First-principles data

r2SCAN run on Y₄O(NO₃)(OH)₉ in No. 4 finished: highest LO frequency of the IR-active modes = 3834 cm^-1
r2SCAN run on BaIr₄S₈ in No. 12 finished: highest LO frequency of the IR-active modes = 452 cm^-1
r2SCAN run on CaLu₂O₄ in No. 62 finished: highest LO frequency of the IR-active modes = 667 cm^-1
r²SCAN+U and HSE06 run on Mg14NiAlO16 in Pmmm finished: highest LO frequency of the IR-active modes = 797 cm^-1
r2SCAN run on Mg₂(BO₃)F in No. 62 finished: highest LO frequency of the IR-active modes = 1466 cm^-1
r2SCAN run on Na2CdGe2S6 in Cc finished: highest LO frequency of the IR-active modes = 448 cm^-1
r²SCAN+U run on Ni₂Sc₂O₇ in No. 227 finished: highest LO frequency of the IR-active modes = 725 cm^-1
r2SCAN run on BaSb₂O₆ in No. 162 finished: highest LO frequency of the IR-active modes = 681 cm^-1
r2SCAN run on CaAg₂F₈ in No. 97 finished: highest LO frequency of the IR-active modes = 626 cm^-1
r²SCAN+U and HSE06 run on CaLa₂MoO₆ in No. 14 finished: highest LO frequency of the IR-active modes = 657 cm^-1
r2SCAN run on Ca₂MgMoO₆ in No. 12 finished: highest LO frequency of the IR-active modes = 796 cm^-1
r2SCAN run on CaLaMgTaO₆ in No. 7 finished: highest LO frequency of the IR-active modes = 777 cm^-1
r2SCAN run on SrCa₂V₂O₈ in No. 148 finished: highest LO frequency of the IR-active modes = 975 cm^-1
r2SCAN run on BiScTeO₆ in No. 163 finished: highest LO frequency of the IR-active modes = 713 cm^-1
r2SCAN run on jarandolite CaB₃O₄(OH)₃ finished: highest LO frequency of the IR-active modes = 3709 cm^-1
r2SCAN run on Sr2PrSbO6 in P21/c finished: highest LO frequency of the IR-active modes = 689 cm^-1
r²SCAN and r²SCAN+rVV10 run on chalcopyrite CdSnP2 in I-42d finished: highest LO frequency of the IR-active modes = 360 cm^-1
r2SCAN run on Ag3AsS4 in Pmn21 finished: highest LO frequency of the IR-active modes = 393 cm^-1
r²SCAN and r²SCAN+rVV10 run on NaPrTe2 in Fd-3m finished: highest LO frequency of the IR-active modes = 177 cm^-1